Computed values

Crystal & Space group & Theory & Enthalpy of formation [eV atom⁻¹] \\
\hline
ZnAu$_3$ & Pm$\bar{3}$m, #221 & LDA & -0.13 \\